DFT results

Compound  Symmetry  Functional  Result
hexagonal AsC2Hf4Te  P-6m2, No. 187  SevenNet-l3i5 (machine-learned potential)  volume of the conventional unit cell 134.7 Å³; number of formula units Z 1; volume per atom 16.84 Å³
HgGa3  P63/mmc  DFT (PBEsol)  volume of the conventional unit cell (Z = 2) 155.7 Å³; volume per atom 19.46 Å³
orthorhombic AlGa3N4  Amm2, No. 38  PET-MAD-S 1.6+D3(BJ) (machine-learned potential)  unit cell volume (16 atoms) 176.6 Å³
rhombohedral CeCl8Co2Rb  R-3, No. 148  r²SCAN+U+rVV10  cell volume (hexagonal axes) 982.8 Å³; number of formula units Z 3
M-YTaO4  C2/c  DFT (PBEsol)  unit cell volume 289.9 Å³; number of atoms in the cell 24; volume per atom 12.08 Å³
tetragonal As4MgPb2Zn  I-4, No. 82  TM  unit cell volume 440.0 Å³; number of formula units Z 2; volume per atom 27.50 Å³
monoclinic CuGaS3SeSn  Pc, No. 7  HSE06 hybrid DFT  unit cell volume (14 atoms) 329.4 Å³
orthorhombic LiLu2NbO6  Pmn21, No. 31  r2SCAN meta-GGA  unit cell volume (20 atoms) 255.4 Å³
monoclinic Al2Se4Zn  C2, No. 5  DFT (PBE)  unit-cell volume 348.1 Å³; number of atoms in the cell 14; volume per atom 24.86 Å³
tetragonal Nb2W3  I4/mmm, No. 139  optB88-vdW  unit cell volume 168.5 Å³; number of formula units Z 2
As2Se3  P-3m1  HSE06+D3  conventional cell volume (5 atoms) 116.0 Å³; volume per atom 23.19 Å³
hcp Mg  P63/mmc  DFT (PBEsol)  unit-cell volume 44.94 Å³; number of atoms in the cell 2; volume per atom 22.47 Å³
triclinic HgSc2SeTe3  P1, No. 1  vdW-DF2  volume of the unit cell 271.4 Å³; number of formula units Z 1
TiAs2  Pnma  r2SCAN meta-GGA  unit cell volume (12 atoms) 202.1 Å³; volume per atom 16.84 Å³
Rh4CuNiAl6  C2/m  DFT (PBEsol)  volume of the unit cell (Z = 2) 310.5 Å³; volume per atom 12.94 Å³
MoC  P63/mmc  DFT-LDA  conventional cell volume (4 atoms) 40.60 Å³
Ta4RhAl11  C222  MACE-MPA-0 (machine-learned potential)  unit cell volume 492.0 Å³; number of formula units Z 2
trigonal HgPbS2  P-3m1, No. 164  r2SCAN meta-GGA  volume of the unit cell (4 atoms) 96.49 Å³; volume per atom 24.12 Å³
Ba2RhZnSe6  Fm-3m  DFT (PBEsol)  unit cell volume 990.3 Å³; number of atoms in the cell 40
trigonal GeMg4O8Si  P3m1, No. 156  r²SCAN-L  cell volume V 149.0 Å³; number of formula units Z 1
tetragonal GeSb2Te4  I-4m2, No. 119  r2SCAN meta-GGA  conventional cell volume (14 atoms) 444.9 Å³
trigonal AlIn5N6  P31m, No. 157  WC  unit cell volume (12 atoms) 177.4 Å³
tetragonal C2Eu  I4/mmm, No. 139  r2SCAN meta-GGA  volume of the unit cell 100.3 Å³; number of atoms in the cell 6
zircon-type O8PbThV2  I-4m2, No. 119  r2SCAN meta-GGA  unit-cell volume (Z = 2) 361.0 Å³; volume per atom 15.04 Å³
KTP-type AsKO5Ti  -  r²SCANh  volume of the unit cell 925.4 Å³; number of formula units Z 8
Hf2Ni3Cu4  C2/m  r2SCAN meta-GGA  conventional cell volume 234.1 Å³; number of formula units Z 2
Li2CdSi  Fm-3m  SevenNet-0 (machine-learned potential)  unit-cell volume (16 atoms) 253.9 Å³
tetragonal Hg3SeTe2  I-4m2, No. 119  DFT (PBEsol)  cell volume V 392.2 Å³; number of formula units Z 2
In2SnS  I-42d  r²SCAN+D3(BJ)-ATM  unit cell volume 490.3 Å³; number of formula units Z 4; volume per atom 30.65 Å³
MnInSi  Pmmm  PET-OMat-S (machine-learned potential)  cell volume V (6 atoms) 107.3 Å³
triclinic Al2Cd3MgNa2Te8  P1, No. 1  HSE06 hybrid DFT  unit cell volume 557.9 Å³; number of formula units Z 1; volume per atom 34.87 Å³
tetragonal InZn2Zr  I-4m2, No. 119  rev-vdW-DF2  volume of the unit cell 151.9 Å³; number of atoms in the cell 8